Simulation summary

When ZnAl3GeN5 (P21) is calculated with DFT (r2SCAN), the formation energy is -1.10 eV per atom.

When Mg$_3$Zn$_3$Se$_5$Te (P3m1) is calculated with DFT (r2SCAN), the theoretical smallest direct gap is 1.275 eV.

We ran r2SCAN+U+rVV10 shifted to the HSE06 gap on RbCdVBr$_6$ (rubidium cadmium vanadium bromide) (C2) and found that its onset of direct absorption at 1 per μm is 2.85 eV, its theoretical onset above band gap is 0.10 eV, its onset of direct absorption at 10 per μm is 4.73 eV, its direct absorption at 589 nm is 0.00 per μm and its efficiency of an ideal solar cell 0.5 μm thick by direct absorption is 4.9 %.

When C$_{22}$H$_{32}$S$_4$ (P$\bar{1}$) is calculated with r2SCAN+rVV10, the bulk modulus is 13 GPa.